Sc4MgRh in F-43m by r2SCAN → states at the Fermi level per eV per atom of its element (Sc 3d) 1.17, states at the Fermi level per eV per atom of its element (Rh 4d) 0.17
Cu$_3$OF$_5$ in P1 by r2SCAN → states at the Fermi level per eV per atom of its element (Cu 3d) 0.17, states at the Fermi level per eV per atom of its element (O 2p) 0.18, states at the Fermi level per eV per atom of its element (F 2p) 0.029
ordered VFe$_2$Ge$_{0.5}$Si$_{0.5}$ in P4/mmm by r2SCAN → states at the Fermi level per eV per atom of its element (V 3d) 0.41, states at the Fermi level per eV per atom of its element (Fe 3d) 0.38, states at the Fermi level per eV per atom of its element (Ge 4s) 0.009, states at the Fermi level per eV per atom of its element (Ge 4p) 0.10, states at the Fermi level per eV per atom of its element (Si 3p) 0.11
Pd$_6$Cu$_2$Si in P4$_2$/mnm by r2SCAN → states at the Fermi level per eV per atom of its element (Pd 4d) 0.24, states at the Fermi level per eV per atom of its element (Cu 3d) 0.13, states at the Fermi level per eV per atom of its element (Si 3p) 0.18
Mg6Pd10Ag in P-31m by r2SCAN → states at the Fermi level per eV per atom of its element (Pd 4d) 0.16, states at the Fermi level per eV per atom of its element (Ag 4d) 0.027
Pd$_2$Sn in P6$_3$/mmc by r2SCAN → states at the Fermi level per eV per atom of its element (Pd 4d) 0.31, states at the Fermi level per eV per atom of its element (Sn 5s) 0.068, states at the Fermi level per eV per atom of its element (Sn 5p) 0.45
Ca$_2$NiPdSn$_4$ in Amm2 by r2SCAN → states at the Fermi level per eV per atom of its element (Ca 3d) 0.26, states at the Fermi level per eV per atom of its element (Ni 3d) 0.37, states at the Fermi level per eV per atom of its element (Pd 4d) 0.15, states at the Fermi level per eV per atom of its element (Sn 5s) 0.067, states at the Fermi level per eV per atom of its element (Sn 5p) 0.28
UCo in I213 by r2SCAN → states at the Fermi level per eV per atom of its element (U 6d) 0.14, states at the Fermi level per eV per atom of its element (U 5f) 1.17, states at the Fermi level per eV per atom of its element (Co 3d) 0.30
La$_7$NBr$_{12}$ in R-3 by r2SCAN+rVV10 → states at the Fermi level per eV per atom of its element (La 5d) 0.83, states at the Fermi level per eV per atom of its element (La 4f) 0.089, states at the Fermi level per eV per atom of its element (N 2p) 0.009, states at the Fermi level per eV per atom of its element (Br 4p) 0.033
La$_2$BiSb in R-3m by r2SCAN+rVV10 → states at the Fermi level per eV per atom of its element (La 5d) 0.070, states at the Fermi level per eV per atom of its element (La 4f) 0.019, states at the Fermi level per eV per atom of its element (Bi 6s) 0.00, states at the Fermi level per eV per atom of its element (Bi 6p) 0.070, states at the Fermi level per eV per atom of its element (Sb 5s) 0.00, states at the Fermi level per eV per atom of its element (Sb 5p) 0.058
MnRhAs6 in C2/m by r2SCAN → states at the Fermi level per eV per atom of its element (Mn 3d) 0.90, states at the Fermi level per eV per atom of its element (Rh 4d) 0.22, states at the Fermi level per eV per atom of its element (As 4s) 0.035, states at the Fermi level per eV per atom of its element (As 4p) 0.16
Ta$_2$MoRh in Fm-3m by r2SCAN → states at the Fermi level per eV per atom of its element (Ta 5d) 0.79, states at the Fermi level per eV per atom of its element (Mo 4d) 0.40, states at the Fermi level per eV per atom of its element (Rh 4d) 0.88
Ni$_{12}$ZnSi$_3$ in P4/mmm by r2SCAN → states at the Fermi level per eV per atom of its element (Ni 3d) 0.68, states at the Fermi level per eV per atom of its element (Zn 3d) 0.014, states at the Fermi level per eV per atom of its element (Si 3p) 0.11
La$_2$ScSi$_2$ in Immm by r2SCAN → states at the Fermi level per eV per atom of its element (La 5d) 0.68, states at the Fermi level per eV per atom of its element (La 4f) 0.057, states at the Fermi level per eV per atom of its element (Sc 3d) 0.65, states at the Fermi level per eV per atom of its element (Si 3p) 0.11
Hf$_2$Ni$_5$Ir in Pbam by r2SCAN → states at the Fermi level per eV per atom of its element (Hf 5d) 0.12, states at the Fermi level per eV per atom of its element (Ni 3d) 0.61, states at the Fermi level per eV per atom of its element (Ir 5d) 0.63
Mn11Ge8 in Pnma by r2SCAN → states at the Fermi level per eV per atom of its element (Mn 3d) 0.55, states at the Fermi level per eV per atom of its element (Ge 4s) 0.064, states at the Fermi level per eV per atom of its element (Ge 4p) 0.16